DFT results

compound  space group  method  remark  result
Fe$_6$SiGe$_2$  #189  WC  -  volume of the conventional unit cell 107.2 Å³; number of formula units Z 1
copper(II) carbodiimide  #166  GGA-PBEsol  -  conventional cell volume (hexagonal axes, Z = 3) 118.7 Å³
Hf$_4$WS$_4$Se$_6$  #156  r2SCAN+rVV10  -  conventional cell volume 346.0 Å³; number of formula units Z 1; volume per atom 23.07 Å³
CuAlS2  P42/m  optB88-vdW  -  cell volume 187.8 Å³; number of formula units Z 2
LaPtGe$_2$Sn  #107  HSE06  -  cell volume V 220.3 Å³; number of formula units Z 2
ZrCu2Cd  Fm-3m  SCAN  -  unit-cell volume 252.7 Å³; number of atoms in the cell 16; volume per atom 15.79 Å³
Mg$_3$Cd$_3$SeTe$_5$  #156  PET-OMat-S (machine-learned potential)  -  unit cell volume (Z = 1) 409.8 Å³; volume per atom 34.15 Å³
MgH2CdO2Cl2  P3m1  WC  -  unit cell volume 108.1 Å³; number of formula units Z 1
BeMg$_2$ZnS$_4$  #5  MACE-MPA-0 (machine-learned potential)  -  cell volume V (Z = 2) 318.3 Å³; volume per atom 19.89 Å³
Fe$_2$CoNi  #123  GGA-PBE  -  cell volume V 46.10 Å³; number of atoms in the cell 4
PbZnTe$_2$  #123  r²SCAN  -  unit cell volume (Z = 2) 222.5 Å³
SiC  C2  PET-OMat-S (machine-learned potential)  -  volume of the unit cell 129.4 Å³; number of atoms in the cell 12; volume per atom 10.79 Å³
Cs$_{16}$SrHg$_7$I$_8$Br$_{24}$  #8  HSEsol  -  unit cell volume 4851 Å³; number of atoms in the cell 112
Bi2Te3  R-3m  HSE06+D3  -  unit cell volume (hexagonal axes, 15 atoms) 486.0 Å³; volume per atom 32.40 Å³
ZrMoS$_5$  #6  GGA-PBE  doubtful: the cell's symmetry or starting geometry may have kept it from a lower structure  cell volume V 170.6 Å³; number of atoms in the cell 7
BeZnSe$_2$  #26  PET-MAD-S 1.6+D3(BJ) (machine-learned potential)  -  unit cell volume 156.0 Å³; number of formula units Z 2